Compound	Space group	Theory	Remark	Result
rhombohedral barium calcium bismuth bromide (BaCaBiBr)	R-3m, No. 166	r2SCAN	-	mean electronic relative permittivity 5.548; long-wavelength refractive index (mean over directions) 2.356; birefringence (extraordinary less ordinary index) -0.157
orthorhombic Ga3PAs2	Imm2, No. 44	PBEsol	doubtful	mean electronic relative permittivity 12.65; mean lattice thermal conductivity at 300 K 33.09 W/(m K); mean lattice thermal conductivity at 300 K with a single isotope of each element 33.74 W/(m K); long-wavelength refractive index (mean over directions) 3.557